Cd5ZnS2Te4 in P3m1 by r²SCAN → lowest optical phonon at the zone centre (negative if imaginary) 17.86 cm⁻¹
Mn2NZn in R3m by r²SCAN → magnetic moment 0.00 μB per atom
gold (Au), +3% uniaxial strain along [110], other dimensions held by WC → calculated band gap 0.00 eV; vs experiment: unstrained Au (Fm-3m): band gap = 0 eV (a metal, no gap)
BeF6Mn in C2 by r²SCAN → shear modulus 26 GPa, Young's modulus 61 GPa
CoNiTa4 in I422, +1% uniaxial strain along [001] by LDA → density of states within about 0.2 eV of the Fermi level 0.934 states/eV per atom, energy relative to the unstrained cell 1.457 meV/atom, uniaxial stress, positive in tension 3.189 GPa
Al2GaInN4 in C2/m, at 4 GPa by HSE → longest distance from N to its first shell of neighbours 2.221 Å, change in volume -1.591 %
AsNb4P3 in C2, +0.75% biaxial strain in the (001) plane by GGA-PBEsol → density of states within about 0.2 eV of the Fermi level 0.123 states/eV per atom, energy relative to the unstrained cell 2.482 meV/atom, mean in-plane stress, positive in tension 3.234 GPa
As4In5P in P-4m2 by r2SCAN+rVV10 → volume 27.6 Å³ per atom